Simulation summary

Crystal; Space group; Case; Theory; Result
AgRh₂S₄; Fd3̄m, #227; -; r2SCAN meta-GGA; formation energy of the most stable exchange antisite pair 1.63 eV
alpha-SbO₂; -; -; r2SCAN meta-GGA; effective mass of electrons 0.82 m_0
TaFe₄Ru; F4̄3m, #216; -; r2SCAN meta-GGA; "absorptive part of the interband relative permittivity at 3 eV 15; absorptive part of the interband relative permittivity at 5 eV 10"
MnB₂GeO₆; R3̄, #148; (0001)-layered antiferromagnetic order; HISS; volume 9.1 Å^3/atom